Si3GeO8 in P1 was studied in PET-OMat-S (machine-learned potential), where its volume of the conventional unit cell equals 191.4 Å³, its number of formula units Z equals 1 and its volume per atom equals 15.95 Å³. Within MACE-MPA-0 (machine-learned potential), Sc3ZnAl3Si2 in P-62m is found to have a unit-cell volume of 154.6 Å³ and a number of formula units Z of 1. B1 NaI was studied in r2SCAN meta-GGA, where its unit cell volume equals 267.9 Å³ and its number of atoms in the cell equals 8. Within EAM (force field), Pt2Au in P-3m1 is found to have a volume of the unit cell (3 atoms) of 49.10 Å³. CoNiSi4 in R-3m was studied in MACE-MPA-0 (machine-learned potential), where its unit-cell volume (hexagonal axes) equals 236.5 Å³ and its number of formula units Z equals 3. Within SevenNet-l3i5 (machine-learned potential), EuMg2Bi2 in P-3m1 is found to have a conventional cell volume (5 atoms) of 159.7 Å³. Within PET-OMAD-S (machine-learned potential), Hf2ZrCN2 in P3m1 is found to have a unit cell volume of 70.97 Å³ and a number of atoms in the cell of 6. HgBe3S3Se in P3m1 was studied in PET-OMat-S (machine-learned potential), where its unit cell volume equals 140.8 Å³, its number of atoms in the cell equals 8 and its volume per atom equals 17.60 Å³. Within r2SCAN meta-GGA, LiMnAs in Fddd is found to have a unit-cell volume (Z = 16) of 865.9 Å³ and a volume per atom of 18.04 Å³. Within DFT (PBE), Sn2Si4CGe5 in P1 (remark: doubtful: it relaxed to a cell whose proportions differ from the given one's by over 8%) is found to have a unit cell volume (Z = 1) of 263.5 Å³. TiVRuAl in F-43m was studied in r2SCAN meta-GGA, where its volume of the unit cell (Z = 4) equals 231.7 Å³. Al4P2AsSb in P-42m was studied in DFT (PBEsol), where its volume of the conventional unit cell equals 184.7 Å³ and its number of formula units Z equals 1. Within DFT (PBEsol), ZrTaMo2 in Fm-3m is found to have a cell volume V of 272.9 Å³ and a number of formula units Z of 4. ScGaAs2 in R-3m was studied in PET-MAD-S 1.6 (machine-learned potential), where its unit cell volume (hexagonal axes, Z = 3) equals 238.0 Å³. Within r2SCAN meta-GGA, Sc2CuGa2 in P4/mbm is found to have a unit cell volume of 177.4 Å³ and a number of formula units Z of 2. Within PET-OMat-S (machine-learned potential), V2Pd in P4/nmm is found to have a conventional cell volume of 84.55 Å³, a number of atoms in the cell of 6 and a volume per atom of 14.09 Å³. Tl2FeCl5 in Cmcm was studied in r2SCAN+U+rVV10, where its unit cell volume equals 910.4 Å³ and its number of formula units Z equals 4. Y2CuMnO5 in Pmn21 was studied in r2SCAN+U, where its unit cell volume equals 247.7 Å³ and its number of atoms in the cell equals 18. ZrMn2N in P4/mmm was studied in r2SCAN+rVV10, where its volume of the unit cell (Z = 4) equals 210.7 Å³ and its volume per atom equals 13.17 Å³. inverse Heusler Mn2RuSn was studied in DFT (PBEsol), where its cell volume equals 232.0 Å³ and its number of atoms in the cell equals 16. MgZnBr4 in P21/c was studied in r2SCAN meta-GGA, where its unit cell volume equals 686.6 Å³ and its number of formula units Z equals 4. NbSn3SSe7 in P3m1 was studied in DFT-LDA, where its cell volume equals 278.5 Å³ and its number of formula units Z equals 1. Within rev-vdW-DF2, FeNbSe4 in P2/m is found to have a unit cell volume (Z = 1) of 121.9 Å³. Nb3W5 in Im-3m was studied in PET-OMat-S (machine-learned potential), where its cell volume V equals 269.8 Å³ and its number of atoms in the cell equals 16.